{"compound": "Ni9Sb2V", "space_group": "P4/mmm", "method": "r2SCAN", "Fermi-level density of states [per eV per atom]": 0.59}
{"compound": "Sb3Sr4", "space_group": "I-43d", "method": "r²SCAN+rVV10", "Fermi-level density of states [per eV per atom]": 0.84}
{"compound": "InRh4Sb3Sr2", "space_group": "P-4m2", "method": "r2SCAN", "Fermi-level density of states [per eV per atom]": 0.60}
{"compound": "Bi2CNb2", "space_group": "R-3m", "method": "r²SCAN+rVV10", "Fermi-level density of states [per eV per atom]": 0.47}
{"compound": "α-CuInSe2", "method": "r2SCAN", "Fermi-level density of states [per eV per atom]": 0.002}
{"compound": "CaIn2Pd", "space_group": "Cmcm", "method": "r2SCAN", "Fermi-level density of states [per eV per atom]": 0.39}
{"compound": "IrNb4Ta5", "space_group": "P4/mmm", "method": "r2SCAN", "Fermi-level density of states [per eV per atom]": 1.10}
{"compound": "CuFeRh2", "space_group": "P4/mmm", "method": "r2SCAN", "Fermi-level density of states [per eV per atom]": 0.73}
{"compound": "CeCuSe4Sr", "space_group": "P21/m", "method": "r²SCAN+rVV10", "Fermi-level density of states [per eV per atom]": 0.52}
{"compound": "Au2La3Ni7", "space_group": "R-3m", "method": "r2SCAN", "Fermi-level density of states [per eV per atom]": 0.59}
{"compound": "V4MnAl", "space_group": "C2/m", "method": "r2SCAN", "Fermi-level density of states [per eV per atom]": 0.77}
{"compound": "MgRu2Si2", "space_group": "I4/mmm", "method": "r2SCAN", "Fermi-level density of states [per eV per atom]": 0.19}
{"compound": "Bi4Pt2Sr3", "space_group": "C2/m", "method": "r²SCAN+rVV10", "Fermi-level density of states [per eV per atom]": 0.32}
{"compound": "InSc2Zn3", "space_group": "Fmmm", "method": "r2SCAN", "Fermi-level density of states [per eV per atom]": 0.50}
{"compound": "IrTi", "space_group": "Amm2", "method": "r2SCAN", "Fermi-level density of states [per eV per atom]": 0.83}
{"compound": "Ag3CaSc2", "space_group": "P4/mmm", "method": "r2SCAN", "Fermi-level density of states [per eV per atom]": 0.71}